Calculated properties

## MgGa2GeN4 (I-42m)
a calculation of effective masses (r2SCAN on HSE06's structure, without spin-orbit coupling) results
splitting between the spin-up and spin-down conduction band minima: 0.00 eV
interband spacing to the next-higher band at the electron band edge: 1.18 eV
minimum splitting between the top two valence bands near the VBM: 0.00 eV
minimum eigenvalue of the hole effective-mass tensor: 1.05 mₑ
hole effective mass in the heaviest direction: 1.15 mₑ
energy separation between the VBM and the opposite-spin valence band edge: 0.00 eV